Simulation summary

| Formula | Space group | Method | Result | measured |
|---|---|---|---|---|
| InNa$_2$Pt$_2$ | P4/mbm | r2SCAN | D$_{calc}$ 8.61 g/cm3; cohesion energy 3.54 eV atom⁻¹; electronic DOS g(E$_F$) 0.40 per eV per atom | - |
| LiCrGeO4 | Imma | r2SCAN | D$_{calc}$ 4.70 g/cm3; formation energy ΔE$_{cp}$ relative to the most competing phases -30 meV per atom; cohesion energy 5.10 eV atom⁻¹ | LiCrGeO4 (spinel, Fd-3m): density 4.72 g/cm³ (X-ray density) |
| NaAg2TaTe4 | I-42m | r2SCAN+rVV10 | D$_{calc}$ 6.38 g/cm3; formation energy ΔE$_{cp}$ relative to the most competing phases 30 meV per atom; cohesion energy 3.62 eV atom⁻¹ | - |
| Hg | P6/mmm | PBEsol | D$_{calc}$ 13.72 g/cm3; nearest-neighbor distance averaged over all atoms 3.038 Å; cell length a 5.224 Å; c-axis lattice parameter 3.081 Å; Hg-site bond distance averaged over the first neighbor shell 3.274 Å | Hg (solid, R-3m): density 14.19 g/cm³ (frozen solid) |
| H$_4$TaTi | P4/mmm | r2SCAN | D$_{calc}$ 8.74 g/cm3; formation energy ΔE$_{cp}$ relative to the most competing phases 3 meV per atom; cohesion energy 4.01 eV atom⁻¹; electronic DOS g(E$_F$) 0.32 per eV per atom | - |
| RbLiCd2Bi2 | P-3m1 | r2SCAN | D$_{calc}$ 6.46 g/cm3; formation energy ΔE$_{cp}$ relative to the most competing phases 2 meV per atom; cohesion energy 1.89 eV atom⁻¹; electronic DOS g(E$_F$) 0.06 per eV per atom | - |
| Cl$_3$CsCu$_2$ | Cmcm | r2SCAN+rVV10 | D$_{calc}$ 4.11 g/cm3; cohesion energy 3.37 eV atom⁻¹ | - |
| YCrSbO6 | C2 | r2SCAN+U | D$_{calc}$ 5.41 g/cm3; formation energy ΔE$_{cp}$ relative to the most competing phases 42 meV per atom | - |